Calculated properties

Formula; Space group; System; Method; Result
CsCaI3; P63/mmc; carriers: both; a calculation of masses (PBEsol's bands fitted to HSE06's, with spin-orbit coupling); "minimum vertical separation between the two lowest conduction bands near the CBM (HSE06) 0.50 eV; avg. m_h* at the HSE06 level 0.85 m₀; smallest eigenvalue of the HSE06 hole effective mass tensor 0.59 m₀; m_h* in the heaviest direction (HSE06) 5.60 m₀; valence-band DOS effective mass m_d* from HSE06 1.48 m₀; assured valence-band density of states effective mass at the HSE06 level 1.48 m₀"
ZnSrBaN2; P4/mmm; carriers: both; HSE06; "minimum vertical separation between the two lowest conduction bands near the CBM (HSE06) 0.03 eV; smallest HSE06 direct gap between the first and second conduction bands near the band edge (up to 5 eV) 0.03 eV; smallest eigenvalue of the HSE06 hole effective mass tensor 0.66 m₀; valence-band DOS effective mass m_d* from HSE06 1.58 m₀; assured valence-band density of states effective mass at the HSE06 level 1.58 m₀; HSE06 hole complexity factor 2"
Cd2SbI; I-42d; carriers: electrons; a calculation of masses (PBEsol's bands fitted to HSE06's, with spin-orbit coupling); minimum vertical separation between the two lowest conduction bands near the CBM (HSE06) 1.60 eV